Crystal  Space group  Method  Energy of formation [eV/atom]
Ta₂Ge  I4/mcm, No. 140  r2SCAN  -0.33
In2Al2PSbAs2  Pm  MS1  -0.34
PtNiTi₂Ge₂  Pm, No. 6  r2SCAN  -0.84
AlY₆Te₂  P6̄2m, No. 189  r2SCAN+rVV10  -0.81